Calculated properties

With DFT-PBE, we obtain for Ti3Ni4Sb4 (P-43m) an enthalpy of formation of -0.54 eV per atom.
Calculations on a sheet of MoPI (P63mc) (1 layer) with r²SCAN+D3(BJ) yield an energy of cleavage of 0.92 J/m².
With DFT (r2SCAN), we obtain for Ca2PBr (R-3m) a ρ_calc of 2.93 g/cm3 and an energy relative to competing phases of -42 meV/atom.
With DFT (r2SCAN), we obtain for the bismuth oxide Bi4O7 (No. 2) a ρ_calc of 9.15 g/cm3, an energy relative to competing phases of -13 meV/atom and an atomisation energy per atom of 3.83 eV per atom.